First-principles data

Y2MnAlO6 (P4/mmm)
functional: PET-OMat-S (machine-learned potential)
cell volume V: 108.4 Å³
number of formula units Z: 1

Mo4RuPt2Ni (Amm2)
functional: PET-OMat-S (machine-learned potential)
cell volume V (16 atoms): 236.0 Å³
volume per atom: 14.75 Å³

Y4In3Te8 (C2/m)
functional: r²SCAN+rVV10
cell volume V (30 atoms): 984.0 Å³

C2Ge7Si3 (P3m1)
functional: HSE06
cell volume V: 219.4 Å³
number of formula units Z: 1
volume per atom: 18.28 Å³

Fe5MnNi2 (#139)
functional: MEAM (force field)
cell volume V: 187.6 Å³
number of atoms in the cell: 16

Al3PSb2 (#119)
functional: PET-OMAD-S (machine-learned potential)
cell volume V: 310.8 Å³
number of atoms in the cell: 12

perovskite NaSbO3 (Pnma)
functional: PET-MAD-S 1.6 (machine-learned potential)
cell volume V: 226.0 Å³
number of formula units Z: 4

HfTiW2Mo2 (Imm2)
functional: SevenNet-l3i5 (machine-learned potential)
cell volume V: 214.3 Å³
number of formula units Z: 2

Al4Br6CO (#160)
functional: HSE06+D3(BJ)
cell volume V (hexagonal axes): 1024 Å³
number of formula units Z: 3
volume per atom: 28.45 Å³

Te4V (#124)
functional: r²SCAN+rVV10
cell volume V (Z = 2): 295.0 Å³

BrF4FeTl2 (#123)
functional: r2SCAN
cell volume V (Z = 1): 156.0 Å³
volume per atom: 19.50 Å³

AlF12Mn2Na5 (#2)
functional: r²SCANh
cell volume V (20 atoms): 242.6 Å³
volume per atom: 12.13 Å³

C20H19NO4S (#1)
functional: r²SCAN+rVV10
cell volume V: 427.9 Å³
number of formula units Z: 1
volume per atom: 9.510 Å³

Br2Fr3H (#164)
functional: HSE06
cell volume V (Z = 1): 281.9 Å³

Ge6Mn6Tm (#191)
functional: r2SCAN
cell volume V (Z = 1): 187.8 Å³

AgW (#166)
functional: PET-OMat-S (machine-learned potential)
cell volume V (hexagonal axes, 6 atoms): 100.1 Å³

GaN2Ta (#156)
functional: MACE-MPA-0 (machine-learned potential)
cell volume V: 50.10 Å³
number of formula units Z: 1

CrCu3S4 (#121)
functional: r2SCAN
cell volume V: 281.4 Å³
number of atoms in the cell: 16

PdNi3GeSi3 (Pm)
functional: BLYP
cell volume V (8 atoms): 114.5 Å³

AsAuCs2 (#63)
functional: PBEsol
cell volume V: 558.9 Å³
number of formula units Z: 4
volume per atom: 34.93 Å³

CoZr2S4 (Cm)
functional: r2SCAN
cell volume V (14 atoms): 272.2 Å³

ruthenium trioxide (#167)
functional: r²SCAN+rVV10
cell volume V (hexagonal axes): 256.8 Å³
number of formula units Z: 6
volume per atom: 10.70 Å³

N2ScTi (#59)
functional: PET-MAD-S 1.6 (machine-learned potential)
cell volume V: 82.89 Å³
number of atoms in the cell: 8
volume per atom: 10.36 Å³

AgAuBi (#216)
functional: r2SCAN
cell volume V: 290.4 Å³
number of atoms in the cell: 12

Pt3Sc2Sr (#123)
functional: r2SCAN
cell volume V: 119.0 Å³
number of atoms in the cell: 6

cubic GaMo4S8
functional: HSE06
cell volume V (52 atoms): 923.5 Å³

Ag3AlAu4 (#123)
functional: PET-OMat-S (machine-learned potential)
cell volume V (Z = 1): 140.1 Å³
volume per atom: 17.51 Å³

GaLa2Pt9 (#65)
functional: r2SCAN
cell volume V: 445.7 Å³
number of atoms in the cell: 24
volume per atom: 18.57 Å³

VRuAs (F-43m)
functional: PBEsol
cell volume V: 187.1 Å³
number of formula units Z: 4
volume per atom: 15.59 Å³

Al2O8TaV (#8)
functional: PBEsol
cell volume V: 269.9 Å³
number of atoms in the cell: 24

CTiV (#11)
functional: r²SCAN+SOC
cell volume V: 71.17 Å³
number of formula units Z: 2
volume per atom: 11.86 Å³

alumina (#148)
functional: rigid-ion Morse (force field)
cell volume V (hexagonal axes): 258.8 Å³
number of formula units Z: 6